Computed values

## LaCoGe3 (#107)
r2SCAN results
conventional cell volume: 185.7 Å³
number of atoms in the cell: 10

## CuPt-ordered InGaSb2 (R3m)
PET-OMat-S+D3(BJ) (machine-learned potential) results
conventional cell volume (hexagonal axes): 383.1 Å³
number of formula units Z: 3

## BeAl2Ta2O9 (#167)
HSE06 results
cell volume (hexagonal axes, 84 atoms): 804.7 Å³
volume per atom: 9.580 Å³

## MgCaO2 (#166)
LDA+U results
cell volume (hexagonal axes, Z = 3): 132.5 Å³

## Nb2W5 (#166)
r2SCAN results
volume of the conventional unit cell (hexagonal axes): 345.4 Å³
number of atoms in the cell: 21

## K2LiVF6 (Fm-3m)
r²SCAN+U results
unit-cell volume (Z = 4): 510.0 Å³

## SrLaNiO4 (#107)
MACE-MPA-0 (machine-learned potential) results
volume of the conventional unit cell (14 atoms): 186.3 Å³
volume per atom: 13.31 Å³

## barium yttrium tantalate (#87)
HSE06 results
unit-cell volume (Z = 2): 300.0 Å³